| Formula | Symmetry | Functional | Result |
|---|---|---|---|
| Ca4Hf4O11 | Pm | r2SCAN+SOC | spin splitting ΔEVB 0.00 meV; valence-band spin-splitting coefficient α 0.12 eV Å; CB spin splitting 0.00 meV; linear spin-splitting coefficient of the conduction band 0.06 eV Å |
| rocksalt HfN | - | r2SCAN | rms vibrational amplitude of hafnium along a single axis at T = 298 K 0.055 Å; rms vibrational amplitude of nitrogen along a single axis at T = 298 K 0.062 Å |